First-principles data

Task: estimate the r2SCAN result for Heusler LuPd2In (No. 225).
Answer: strongest Raman line 88 cm-1

Q: What does r2SCAN+rVV10 shifted to the HSE06 gap give for PdNpCl6 (No. 12)?
A: The theoretical onset above band gap is 0.16 eV, the onset of direct absorption at 10 per μm is 2.86 eV, the direct absorption at 589 nm is 0.00 per μm and the efficiency of an ideal solar cell 0.5 μm thick by direct absorption is 8.6 %.

Task: estimate the r2SCAN result for Mg3IrZn2 (No. 10).
Answer: interband ε2 (0.5 eV) 49, interband ε2 (0.75 eV) 51, interband ε2 (1 eV) 46, interband ε2 (1.25 eV) 44, interband ε2 (1.5 eV) 33 and interband ε2 (2 eV) 23

Q: What does r2SCAN+rVV10 give for Na(NH3)I (P21/m)?
A: The energy above hull is 7 meV/atom, the cohesive energy is 3.13 eV/atom, the density is 2.74 g/cm³ and the formation energy with spin-orbit coupling is -0.726 eV/atom.

Task: estimate the r2SCAN result for Sr2InSn2 (No. 128).
Answer: nearest neighbours (Sn–Sn) 2.95 Å, nearest neighbours (In–Sn) 3.15 Å and nearest neighbours (Sr–Sn) 3.38 Å

Task: estimate the r2SCAN+rVV10 result for Rb6AgCl5 (C2/m).
Answer: mean electron mass 1.20 electron masses

Q: What does r2SCAN with HSE06 band edges give for lanthanum on the strontium site (La(Sr)) in Sr(NO3)2 (No. 205) (reservoirs: phases into which the host would decompose) (remark: further charges may be stable)?
A: The formation energy with Fermi level at valence band top (charge +1) is -1.48 eV, the formation energy with Fermi level at valence band top (charge 0) is 3.05 eV and the formation energy with Fermi level at valence band top (charge -1) is 7.48 eV.

Task: estimate the r2SCAN+rVV10 result for Ag6Br5Cl (No. 156).
Answer: volume 27 Å³ per atom

Task: estimate the r2SCAN result for W5Si3 (No. 140) (biaxial ε∥ = -0.8%, (110) plane).
Answer: strain normal to the (110) plane 0.575 %

Task: estimate the r2SCAN result for β-Sr2GeN2.
Answer: interband ε2 (3 eV) 4.5 and interband ε2 (5 eV) 4.6

Q: What does r2SCAN give for Ta4CSe5 (No. 12)?
A: The mean interband ε2 from 800 to 2500 nm is 11.

Task: estimate the r2SCAN+rVV10 result for SrCaSeS (R3m) (at 600 K).
Answer: median free path (heat carriers) 16 nm, median speed (heat carriers) 2.4 km/s and median lifetime (heat carriers) 5.9 ps

Q: What does r2SCAN give for Y2Mg3Ag (No. 25)?
A: The plasma frequency is 3.75 eV, the rms Fermi velocity is 4.02 ×10⁵ m/s, the resistivity times mean free path is 15.5 ×10⁻¹⁶ Ω m², the lowest plasma frequency is 3.46 eV, the highest plasma frequency is 4.13 eV and the resistivity times mean free path along best axis is 12.7 ×10⁻¹⁶ Ω m².

Q: What does r2SCAN give for PdTl2Br4Cl2 (No. 139)?
A: The theoretical smallest direct gap is 0.715 eV.

Task: estimate the r2SCAN+rVV10 result for Ba4TiSb4 (No. 137).
Answer: nearest neighbours (Ti–Sb) 2.68 Å and nearest neighbours (Ba–Sb) 3.54 Å

Q: What does HSE06 give for MnOSe (Pnma)?
A: The theoretical band gap is 0.5 eV.